DFT results

According to HSE06 + spin-orbit coupling, n-type conduction in Mg4HgS5 [R3m] has a S (300 K, doping 1e+18 cm⁻³) of -335 μV K⁻¹, a S (300 K, doping 1e+19 cm⁻³) of -155 μV K⁻¹ and a S (300 K, doping 1e+20 cm⁻³) of -40 μV K⁻¹. According to PBEsol, AuAlSe2 [R-3m] has a heat of formation of -0.48 eV atom⁻¹. According to r2SCAN+rVV10, SrAl2Sb2O7 [R32] has an adhesion energy per unit area on Ag(111) calculated with r2SCAN+rVV10 of 0.54 J/m^2. According to r2SCAN, La8NiRuRh2 [P2/m] has a La–Ru nearest-neighbor distance of 2.80 Å, a La–Ni nearest-neighbor distance of 2.81 Å and a La–Rh nearest-neighbor distance of 2.83 Å. At the r2SCAN+rVV10 level, C9H10AgNO2(0 1 1) [P21] (top layer a half-occupied layer of H, then H, from the bulk band edges) shows a CBM depth below vacuum of 1.46 eV. According to r2SCAN+rVV10, ScNbN2 [P4/mmm] has a shear modulus μ of 177 GPa and a Young's modulus of 437 GPa. At the r2SCAN level, La3Pt7Au2 [R-3m] shows a ħω_p (intraband, unscreened) of 2.76 eV, an unscreened plasma energy (minimum over polarisation directions) of 2.58 eV, a plasmonic figure of merit −ε′/ε″ at 633 nm of 0.04, a fraction of incident sunlight absorbed by an opaque specimen of 41 %, a visible light transmission (VLT) through a 10 nm film of 22 % and a spectral width of the indefinite-permittivity range of 0.00 eV. According to r2SCAN+rVV10, CsKZrCl6 [P-31c] has an electric field gradient (EFG) Vzz at chlorine nuclei of 5.98 ×10²¹ V/m², an EFG asymmetry parameter η at the Cl site of 0.10, an unsigned quadrupole coupling constant (QCC) of Cl of 11.8 MHz and a max. NQR freq. (Cl) of 5.92 MHz. According to r2SCAN shifted to the HSE06 gap, KSmP2S7 [P21/c] has a principal refractive index at 589 nm (6° from a) of 2.24, an index of refraction for b-polarized light (589 nm) of 2.30 and a refractive index n for 589 nm light polarised almost normal to the a–b plane of 2.37. According to r2SCAN+rVV10, Na4Mo3As3H [P63/m] has a heat of formation of -0.33 eV atom⁻¹. According to MACE-MPA-0 (machine-learned potential), HfSnSe4 [Cmmm] has a cell volume per atom of 27.1 Å³ per atom. At the r2SCAN level, ZnIn4Ga3 [C2/m] shows a product of resistivity and electron mean free path along the least favourable axis of 12.4 ×10⁻¹⁶ Ω m². At the PBEsol level, a (001)-oriented slab of BaCuSe2 (≈9-Å-thick layer, indices in the ordered crystal's lattice basis) shows an average DOS within approximately ±0.2 eV of the Fermi level of 0.408 states/eV per atom. According to r2SCAN, Ca6Mg5Sn [Cmmm] has a heat of formation of -0.22 eV atom⁻¹. According to r2SCAN, AgSnSbS4 [Imma] has an electric field gradient (EFG) Vzz at silver nuclei of 2.65 ×10²¹ V/m², an EFG asymmetry parameter η at the Ag site of 0.14, an electric field gradient (EFG) Vzz at tin nuclei of -5.66 ×10²¹ V/m², an EFG asymmetry parameter η at the Sn site of 0.36, an electric field gradient (EFG) Vzz at antimony nuclei of 2.23 ×10²¹ V/m² and an EFG asymmetry parameter η at the Sb site of 0.80. At the r2SCAN level, FrTl2In [P21/m] shows a Fermi-level density of states g(EF) in the presence of SOC of 0.49 per eV per atom. According to r2SCAN, TiMo [Cmmm] has a plasma frequency of 5.08 eV, an rms band velocity at the Fermi level of 3.79 ×10⁵ m/s, a figure of merit ρ0λ of 7.79 ×10⁻¹⁶ Ω m², a plasma frequency along the direction where it is lowest of 3.73 eV, a maximum Drude plasma frequency of 5.65 eV and a ρλ product along the best axis of 6.43 ×10⁻¹⁶ Ω m². According to LDA, CdZnTe2 [Amm2] has an average DOS within approximately ±0.2 eV of the Fermi level of 0.294 states/eV per atom and an average band velocity magnitude at EF of 5.650 10⁵ m/s. At the r2SCAN shifted to the HSE06 gap level, CaMgCdF6 [P42nm] shows an energy at which direct absorption first reaches 1 per micrometre of 7.68 eV, a calculated absorption onset energy minus bandgap of 0.55 eV, an energy at which direct absorption first reaches 10 per micrometre of 8.16 eV, an absorption coefficient at 589 nm from direct transitions of 0.00 per μm and a limiting efficiency of a 0.5-micrometre-thick solar cell based on the direct absorption spectrum of 0.0 %. According to r2SCAN+SOC, Mo5Pt4(1 1 0) [I4/mmm] (5.9-Å-thick slab) has an average DOS within approximately ±0.2 eV of the Fermi level of 0.861 states/eV per atom. According to PBEsol, In6PSb5 [C222] (at 0.5 GPa) has a lowest ω_opt(Γ) (< 0 if imaginary) of 35.57 cm⁻¹. At the r2SCAN level, Zr6RuSn2 [P-62m] shows a ħω_p (intraband, unscreened) of 3.67 eV, an unscreened plasma energy (minimum over polarisation directions) of 2.33 eV, an energy of the lowest plasmon mode of 16.40 eV, a plasmonic figure of merit −ε′/ε″ at 633 nm of 0.01, a fraction of incident sunlight absorbed by an opaque specimen of 44 % and a visible light transmission (VLT) through a 10 nm film of 27 %. At the r2SCAN level, Sm16AsS15 [P4/mmm] shows a theoretical density of 6.70 g/cm³, an energy relative to the most stable decomposition products of 2 meV/atom and a N(EF) of 0.41 per eV per atom. According to r2SCAN, TaNbCo [Fmmm] has a closest Co–Co contact distance of 2.49 Å, a Ta–Co nearest-neighbor distance of 2.58 Å and a Nb–Co nearest-neighbor distance of 2.62 Å. According to r2SCAN+rVV10 with HSE06 band edges, a F_Se center in Rb2CuTaSe4 [Fddd] (growth conditions giving the lowest defect formation energy) has a ΔHf (EF = E_VBM + Eg/2) of 1.57 eV. According to r2SCAN, Mg5TaIr6 [Immm] has a product of resistivity and electron mean free path along the least favourable axis of 15.7 ×10⁻¹⁶ Ω m². According to r2SCAN+rVV10, Sr2TiO4 [Pbam] has a hole effective mass mh* harmonically averaged over directions of 1.218 m_e. At the r2SCAN level, Zr4MnCu [P4/mcc] shows a total magnetic moment per atom of 0.00 μB per atom. At the HSE06 level, Sr2InZrO6 [P21/c] shows a calculated band gap in one spin channel of 6.17 eV. At the r2SCAN level, Sr2PtIrO6 [C2/m] shows a spacing between the uppermost valence band and the next one of like spin of 0.52 eV. According to r2SCAN, Pd3Cu2Au2 [C2/m] has a shear modulus μ of 43.5 GPa, a Young's modulus of 120 GPa, a Poisson's coefficient ν of 0.38, a theoretical density of 13.5 g/cm³, an inverse volume compressibility of 169 GPa and a universal anisotropy index (5G_V/GR + KV/KR − 6) of 2.4. According to r2SCAN, amorphous SiO2/HfO2 with an oxide layer of 75% B and 25% Ga (remark: a learned potential made the glass) has a ΔVth of 0.026 V, an added thickness of 2.16 Å and a ΔE per cation vs. crystalline oxide of 0.188 eV.